DFT results

* Co6TiSi4 (P-6m2, hexagonal): LDA theoretical energy band gap 0.00 eV
* KPdPaS3 (Cmcm, orthorhombic): r2SCAN + SOC magnitude of the valence-band spin splitting 0.00 meV, α (VB spin splitting) 0.00 eV Å, conduction-band spin splitting 0.00 meV, spin-splitting coefficient α_CB 0.00 eV Å
* Rb2BeHfSe4 (Fddd): r2SCAN+rVV10 electron effective mass 1.10 m_0
* Zr4Ir2N (1 0 0) (Fd-3m, cubic), Zr termination above 2 Ir and, on the other side, 4 Zr termination above Zr: r2SCAN surface energy γ̄ (mean of top and bottom surfaces) 2.16 J/m², azimuthally averaged mean surface stress (tensile > 0) 2.4 N/m
* WC(10-10)/hexagonal CdSe(11-20) stack: r2SCAN+rVV10 minimum interfacial distance 1.99 Å, interface dipole 0.74 eV
* amorphous boron-nitrogen-hydrogen (73 at.% B, 17 at.% N and 10 at.% H, mass density 2.500 g cm⁻³): r2SCAN+rVV10 (remark: a learned potential made the glass) E 375 GPa, mean coordination number ⟨r⟩ 5.03, mean bond length 1.707 Å, formation energy per atom (E_form) -0.147 eV atom⁻¹, hydrostatic pressure 5.5 GPa
* Mg2Pd (I4/mcm): r2SCAN+SOC (remark: doubtful: it includes the strain energy of another functional's geometry) E_f -0.53 eV atom⁻¹
* YAgAl2 (R-3m): r2SCAN bulk resistivity times mean free path along the axis where the product is largest 27.7 ×10⁻¹⁶ Ω m²